Calculated properties

Calculations on Ge2 Mg1 O6 Zn1 (space group R3, no. 146) with LDA yield a cell volume V (hexagonal axes) of 287.3 Å³ and a number of formula units Z of 3.

Calculations on Si4 Ta3 W1 (space group Pmm2, no. 25) with PBE yield a conventional cell volume of 126.5 Å³ and a number of atoms in the cell of 8.

With r2SCAN, we obtain for Ba1 In1 O6 Pr1 Ti1 (space group Pc, no. 7) a volume of the unit cell of 266.8 Å³, a number of formula units Z of 2 and a volume per atom of 13.34 Å³.

Calculations on fluorite-type SrCl2 with PET-OMat-S (machine-learned potential) yield a cell volume V of 349.7 Å³ and a number of formula units Z of 4.

With r2SCAN, we obtain for Sn7C2Si5 (space group R3m) a unit cell volume (hexagonal axes) of 1004 Å³, a number of atoms in the cell of 42 and a volume per atom of 23.90 Å³.

Calculations on Co4 Ga6 Ni1 Pt1 (space group I4/mmm, no. 139) with PBEsol yield a unit cell volume of 290.4 Å³, a number of formula units Z of 2 and a volume per atom of 12.10 Å³.

With HSEsol, we obtain for chalcopyrite AgAlS2 (space group I-42d) a cell volume V (Z = 4) of 331.4 Å³.

With PBEsol, we obtain for Cu6 Se1 Te5 (space group Cm, no. 8) a cell volume (Z = 2) of 549.1 Å³.

With PBEsol, we obtain for alpha-LiGaO2 a unit cell volume (hexagonal axes, Z = 3) of 106.0 Å³.

Calculations on Sb12 Sn5 Zn6 (space group I-43m, no. 217) with r2SCAN yield a cell volume (Z = 2) of 1609 Å³.

With LDA, we obtain for graphite (C) (space group P63/mmc, no. 194) a conventional cell volume (4 atoms) of 34.30 Å³.

Calculations on Al6 Nb1 Zr1 (space group P4/mmm, no. 123) with r2SCAN yield a cell volume V of 132.7 Å³ and a number of formula units Z of 1.